## monoclinic Sc4SbTe4 (C2/m)
Meep, on r2SCAN+rVV10 results
extinction ratio of the wire grid at 193 nm: 22.7 dB
TM transmittance of the wire-grid polarizer at 193 nm: 28 %

## double perovskite OsZnSr2O6
Meep, on r2SCAN results
extinction ratio of the wire grid at 193 nm: 28.3 dB
TM transmittance of the wire-grid polarizer at 193 nm: 31 %

## orthorhombic calcium nickel oxide CaNi4O6 (Cmcm)
Meep, on r2SCAN results
extinction ratio of the wire grid at 193 nm: 13.4 dB
TM transmittance of the wire-grid polarizer at 193 nm: 35 %

## orthorhombic hafnium titanium oxide Hf2TiO6 (Pbcn)
Meep, on r2SCAN with the gap of HSE06 results
extinction ratio of the wire grid at 193 nm: 27.1 dB
TM transmittance of the wire-grid polarizer at 193 nm: 30 %

## orthorhombic zinc titanium tin nitride Zn2TiSnN4 (Pmn21), gap: HSE06, wavelength: 193, period: 100, width: 30, height: 150
an index that was given by hand results
remark: with an index that was given by hand
extinction ratio of the wire grid at 193 nm: 62.9 dB
TM transmittance of the wire-grid polarizer at 193 nm: 28 %
index of refraction of the film at 193 nm: 2.21
Im(ñ) of the film at 193 nm: 1.18